DFT results

Crystal, Space group, Functional, Result
SnGaPt4, "P4/mmm, #123", r2SCAN, Pt 5d contribution to N(EF) in states per eV per Pt atom 0.24; Ga 4s contribution to N(EF) in states per eV per Ga atom 0.072; Ga 4p contribution to N(EF) in states per eV per Ga atom 0.24; Sn 5s contribution to N(EF) in states per eV per Sn atom 0.089; Sn 5p contribution to N(EF) in states per eV per Sn atom 0.29
Zn3Cu13, "P-6m2, #187", r2SCAN, Cu 3d contribution to N(EF) in states per eV per Cu atom 0.085; Zn 3d contribution to N(EF) in states per eV per Zn atom 0.007
BiIn3Se, "P2_1/m, #11", r²SCAN+rVV10, In 5s contribution to N(EF) in states per eV per In atom 0.006; In 5p contribution to N(EF) in states per eV per In atom 0.005; Bi 6s contribution to N(EF) in states per eV per Bi atom 0.001; Bi 6p contribution to N(EF) in states per eV per Bi atom 0.021; Se 4p contribution to N(EF) in states per eV per Se atom 0.006
NiSrAs, "P-6m2, #187", r2SCAN, Sr 4d contribution to N(EF) in states per eV per Sr atom 0.24; Ni 3d contribution to N(EF) in states per eV per Ni atom 1.00; As 4s contribution to N(EF) in states per eV per As atom 0.019; As 4p contribution to N(EF) in states per eV per As atom 0.50
PaY3Tl4Te8, "R-3m, #166", r²SCAN+rVV10, Te 5p contribution to N(EF) in states per eV per Te atom 0.025
GaPtSrGe2, "I-4m2, #119", r2SCAN, Sr 4d contribution to N(EF) in states per eV per Sr atom 0.22; Pt 5d contribution to N(EF) in states per eV per Pt atom 0.23; Ga 4s contribution to N(EF) in states per eV per Ga atom 0.065; Ga 4p contribution to N(EF) in states per eV per Ga atom 0.093; Ge 4s contribution to N(EF) in states per eV per Ge atom 0.037; Ge 4p contribution to N(EF) in states per eV per Ge atom 0.22
AlCo5Sc12, "Immm, #71", r2SCAN, Sc 3d contribution to N(EF) in states per eV per Sc atom 0.70; Co 3d contribution to N(EF) in states per eV per Co atom 0.39; Al 3p contribution to N(EF) in states per eV per Al atom 0.55
Pt9Y2Sb, "P4/mmm, #123", r2SCAN, Y 4d contribution to N(EF) in states per eV per Y atom 0.12; Pt 5d contribution to N(EF) in states per eV per Pt atom 0.48; Sb 5s contribution to N(EF) in states per eV per Sb atom 0.016; Sb 5p contribution to N(EF) in states per eV per Sb atom 0.22
Ag2Mg5Sr, "Immm, #71", r2SCAN, Sr 4d contribution to N(EF) in states per eV per Sr atom 0.98; Ag 4d contribution to N(EF) in states per eV per Ag atom 0.029
AlNiMgLa, "Amm2, #38", r2SCAN, La 5d contribution to N(EF) in states per eV per La atom 0.79; La 4f contribution to N(EF) in states per eV per La atom 0.066; Ni 3d contribution to N(EF) in states per eV per Ni atom 0.22; Al 3p contribution to N(EF) in states per eV per Al atom 0.24
InIrRhHf, "F-43m, #216", r2SCAN, Hf 5d contribution to N(EF) in states per eV per Hf atom 0.42; Rh 4d contribution to N(EF) in states per eV per Rh atom 1.14; Ir 5d contribution to N(EF) in states per eV per Ir atom 0.70; In 5s contribution to N(EF) in states per eV per In atom 0.037; In 5p contribution to N(EF) in states per eV per In atom 0.30
InAg5, "Cmmm, #65", r2SCAN, Ag 4d contribution to N(EF) in states per eV per Ag atom 0.044; In 5s contribution to N(EF) in states per eV per In atom 0.11; In 5p contribution to N(EF) in states per eV per In atom 0.55
TiInCuS3, "Cmcm, #63", r2SCAN, Cu 3d contribution to N(EF) in states per eV per Cu atom 0.008; In 5s contribution to N(EF) in states per eV per In atom 0.017; In 5p contribution to N(EF) in states per eV per In atom 0.004; Ti 3d contribution to N(EF) in states per eV per Ti atom 0.089; S 3p contribution to N(EF) in states per eV per S atom 0.014
Pt4Ca3Ge4, "Immm, #71", r2SCAN, Ca 3d contribution to N(EF) in states per eV per Ca atom 0.30; Pt 5d contribution to N(EF) in states per eV per Pt atom 0.29; Ge 4s contribution to N(EF) in states per eV per Ge atom 0.019; Ge 4p contribution to N(EF) in states per eV per Ge atom 0.52
GaNiMnCr, "F-43m, #216", r2SCAN, Cr 3d contribution to N(EF) in states per eV per Cr atom 0.97; Mn 3d contribution to N(EF) in states per eV per Mn atom 0.25; Ni 3d contribution to N(EF) in states per eV per Ni atom 0.84; Ga 4s contribution to N(EF) in states per eV per Ga atom 0.022; Ga 4p contribution to N(EF) in states per eV per Ga atom 0.25
BiInPd2, "Pbcm, #57", r2SCAN, Pd 4d contribution to N(EF) in states per eV per Pd atom 0.21; In 5s contribution to N(EF) in states per eV per In atom 0.083; In 5p contribution to N(EF) in states per eV per In atom 0.38; Bi 6s contribution to N(EF) in states per eV per Bi atom 0.052; Bi 6p contribution to N(EF) in states per eV per Bi atom 0.51